Simulation summary

r2SCAN run on Sr2IrAu3Sn4 (P-4m2) finished: DOS(EF) (with SOC) = 0.48 per eV per atom
r²SCAN+U run on BiNiTeO₆ (No. 163) finished: DOS(EF) (with SOC) = 0.21 per eV per atom
r2SCAN run on SrAu₂Sb (No. 63) finished: DOS(EF) (with SOC) = 0.44 per eV per atom
r2SCAN run on Zr2PtAl2 (P4/mbm) finished: DOS(EF) (with SOC) = 0.32 per eV per atom, E_coh (SOC) = 5.56 eV/atom
r2SCAN run on CaAu₇In₂Si₂ (No. 12) finished: DOS(EF) (with SOC) = 0.35 per eV per atom
r²SCAN+rVV10 run on Sr₂PtAs₂ (No. 12) finished: DOS(EF) (with SOC) = 0.33 per eV per atom
r²SCAN+rVV10 run on Ag₂Te₃ (No. 43) finished: DOS(EF) (with SOC) = 0.36 per eV per atom
r2SCAN run on Sr₃UZr₂N₆ (No. 12) finished: DOS(EF) (with SOC) = 0.23 per eV per atom